Computed values

When hexagonal Zr₆MoSb₂ (No. 189) is calculated with r²SCAN, the electric field gradient Vzz at Mo is 3.33 ×10²¹ V/m², the EFG asymmetry parameter η at the Mo site is 0.00, the Mo quadrupolar coupling constant CQ (absolute value) is 1.77 MHz, the highest zero-field quadrupole resonance frequency of the Mo nuclei is 0.532 MHz, the electric field gradient Vzz at Sb is 0.90 ×10²¹ V/m² and the EFG asymmetry parameter η at the Sb site is 0.00.

We ran GFN1-xTB (tight binding) on rhombohedral Si₅C₂Ge₃ (No. 160) (under an applied pressure of 4 GPa) and found that its D(E) averaged from about 0.2 eV below to about 0.2 eV above EF is 0.122 states/eV per atom.